Heusler ScPt$_{2}$Al by r²SCAN => states at the Fermi level per eV per atom of its element (Sc 3d) 0.42, states at the Fermi level per eV per atom of its element (Pt 5d) 0.31, states at the Fermi level per eV per atom of its element (Al 3p) 0.32
K$_{2}$MgC$_{2}$O$_{6}$ (space group R-3m), neutral missing carbon atom (VC), 44-atom cell by DFT-LDA => net spin moment of the cell 4.001 μB, largest spin moment on one atom 1.020 μB